| Crystal | Space group | Theory | Result |
|---|---|---|---|
| tetragonal MgTaSn | P4/nmm | r2SCAN meta-GGA | electric field gradient (EFG) Vzz at magnesium nuclei -1.28 ×10²¹ V/m²; Mg-site field-gradient asymmetry parameter 0.00; absolute value of the nuclear quadrupole coupling constant of magnesium 6.14 MHz; maximum magnesium nuclear quadrupole resonance (NQR) frequency 1.84 MHz; electric field gradient (EFG) Vzz at tantalum nuclei 14.3 ×10²¹ V/m²; Ta-site field-gradient asymmetry parameter 0.00 |
| Rb3AlF7 | P4/mbm | r2SCAN meta-GGA | electric field gradient (EFG) Vzz at aluminum nuclei -0.47 ×10²¹ V/m²; Al-site field-gradient asymmetry parameter 0.97; absolute value of the nuclear quadrupole coupling constant of aluminum 1.65 MHz; maximum aluminum nuclear quadrupole resonance (NQR) frequency 0.439 MHz |
| monoclinic AgMnF4·4H2O | P21/m | r2SCAN+U+rVV10 | electric field gradient (EFG) Vzz at silver nuclei 10.7 ×10²¹ V/m²; Ag-site field-gradient asymmetry parameter 0.40; electric field gradient (EFG) Vzz at manganese nuclei 10.2 ×10²¹ V/m²; Mn-site field-gradient asymmetry parameter 0.11; absolute value of the nuclear quadrupole coupling constant of manganese 81.0 MHz; maximum manganese nuclear quadrupole resonance (NQR) frequency 24.3 MHz |
| cubic Ba2Sr6Pt | Fm-3m | r2SCAN meta-GGA | electric field gradient (EFG) Vzz at barium nuclei 0.00 ×10²¹ V/m²; electric field gradient (EFG) Vzz at strontium nuclei -3.94 ×10²¹ V/m²; Sr-site field-gradient asymmetry parameter 0.00; absolute value of the nuclear quadrupole coupling constant of strontium 29.0 MHz; maximum strontium nuclear quadrupole resonance (NQR) frequency 4.84 MHz; electric field gradient (EFG) Vzz at platinum nuclei 0.00 ×10²¹ V/m² |
| trigonal SrYNi2As2 | P-3m1 | r2SCAN meta-GGA | electric field gradient (EFG) Vzz at strontium nuclei -3.56 ×10²¹ V/m²; Sr-site field-gradient asymmetry parameter 0.00; absolute value of the nuclear quadrupole coupling constant of strontium 26.3 MHz; maximum strontium nuclear quadrupole resonance (NQR) frequency 4.38 MHz; electric field gradient (EFG) Vzz at yttrium nuclei -1.29 ×10²¹ V/m²; Y-site field-gradient asymmetry parameter 0.00 |
| rhombohedral Cs4MgCl6 | R-3c | r2SCAN+rVV10 | electric field gradient (EFG) Vzz at magnesium nuclei -0.01 ×10²¹ V/m²; Mg-site field-gradient asymmetry parameter 0.00; absolute value of the nuclear quadrupole coupling constant of magnesium 0.047 MHz; maximum magnesium nuclear quadrupole resonance (NQR) frequency 0.014 MHz; electric field gradient (EFG) Vzz at chlorine nuclei 4.63 ×10²¹ V/m²; Cl-site field-gradient asymmetry parameter 0.19 |
| tetragonal Sc2MgGaN | P4/mmm | r2SCAN meta-GGA | electric field gradient (EFG) Vzz at scandium nuclei -7.84 ×10²¹ V/m²; Sc-site field-gradient asymmetry parameter 0.18; absolute value of the nuclear quadrupole coupling constant of scandium 41.7 MHz; maximum scandium nuclear quadrupole resonance (NQR) frequency 8.91 MHz; electric field gradient (EFG) Vzz at magnesium nuclei -3.04 ×10²¹ V/m²; Mg-site field-gradient asymmetry parameter 0.00 |
| orthorhombic Co2Ni5Ir | Immm | r2SCAN meta-GGA | electric field gradient (EFG) Vzz at cobalt nuclei -2.38 ×10²¹ V/m²; Co-site field-gradient asymmetry parameter 0.56; absolute value of the nuclear quadrupole coupling constant of cobalt 24.2 MHz; maximum cobalt nuclear quadrupole resonance (NQR) frequency 5.01 MHz |
| orthorhombic Y2PdTe | Cmcm | r2SCAN+rVV10 | electric field gradient (EFG) Vzz at palladium nuclei -7.35 ×10²¹ V/m²; Pd-site field-gradient asymmetry parameter 0.17; absolute value of the nuclear quadrupole coupling constant of palladium 117 MHz; maximum palladium nuclear quadrupole resonance (NQR) frequency 35.0 MHz; electric field gradient (EFG) Vzz at tellurium nuclei 4.49 ×10²¹ V/m²; Te-site field-gradient asymmetry parameter 0.82 |
| orthorhombic Sc3Sb | Pmmn | r2SCAN meta-GGA | electric field gradient (EFG) Vzz at antimony nuclei 5.92 ×10²¹ V/m²; Sb-site field-gradient asymmetry parameter 0.42; absolute value of the nuclear quadrupole coupling constant of antimony 77.7 MHz; maximum antimony nuclear quadrupole resonance (NQR) frequency 22.6 MHz |
| orthorhombic EuYCuSeS2 | Cmcm | r2SCAN meta-GGA | electric field gradient (EFG) Vzz at copper nuclei 1.96 ×10²¹ V/m²; Cu-site field-gradient asymmetry parameter 0.62; absolute value of the nuclear quadrupole coupling constant of copper 10.4 MHz; maximum copper nuclear quadrupole resonance (NQR) frequency 5.53 MHz; electric field gradient (EFG) Vzz at selenium nuclei -7.54 ×10²¹ V/m²; Se-site field-gradient asymmetry parameter 0.45 |
| monoclinic C16H8Ag2F6N2O4 | C2/c | r2SCAN+rVV10 | electric field gradient (EFG) Vzz at silver nuclei -13.5 ×10²¹ V/m²; Ag-site field-gradient asymmetry parameter 0.51; electric field gradient (EFG) Vzz at nitrogen nuclei -6.64 ×10²¹ V/m²; N-site field-gradient asymmetry parameter 0.25; absolute value of the nuclear quadrupole coupling constant of nitrogen 3.28 MHz; maximum nitrogen nuclear quadrupole resonance (NQR) frequency 2.67 MHz |
| monoclinic Zr2Se2S | C2/m | r2SCAN meta-GGA | electric field gradient (EFG) Vzz at selenium nuclei 1.61 ×10²¹ V/m²; Se-site field-gradient asymmetry parameter 0.31; electric field gradient (EFG) Vzz at sulfur nuclei 0.87 ×10²¹ V/m²; S-site field-gradient asymmetry parameter 0.57; absolute value of the nuclear quadrupole coupling constant of sulfur 1.46 MHz; maximum sulfur nuclear quadrupole resonance (NQR) frequency 0.767 MHz |
| orthorhombic Cu2SnSeS2 | Cmc21 | r2SCAN meta-GGA | electric field gradient (EFG) Vzz at copper nuclei 4.74 ×10²¹ V/m²; Cu-site field-gradient asymmetry parameter 0.09; absolute value of the nuclear quadrupole coupling constant of copper 25.2 MHz; maximum copper nuclear quadrupole resonance (NQR) frequency 12.6 MHz; electric field gradient (EFG) Vzz at tin nuclei -9.84 ×10²¹ V/m²; Sn-site field-gradient asymmetry parameter 0.71 |
| orthorhombic PtAu2Zn2 | Cmmm | r2SCAN meta-GGA | electric field gradient (EFG) Vzz at zinc nuclei -2.60 ×10²¹ V/m²; Zn-site field-gradient asymmetry parameter 0.61; absolute value of the nuclear quadrupole coupling constant of zinc 7.68 MHz; maximum zinc nuclear quadrupole resonance (NQR) frequency 2.17 MHz |
| monoclinic C7H3CdNO4 | P21/c | r2SCAN+rVV10 | electric field gradient (EFG) Vzz at cadmium nuclei 4.60 ×10²¹ V/m²; Cd-site field-gradient asymmetry parameter 0.79; electric field gradient (EFG) Vzz at nitrogen nuclei -7.35 ×10²¹ V/m²; N-site field-gradient asymmetry parameter 0.20; absolute value of the nuclear quadrupole coupling constant of nitrogen 3.63 MHz; maximum nitrogen nuclear quadrupole resonance (NQR) frequency 2.90 MHz |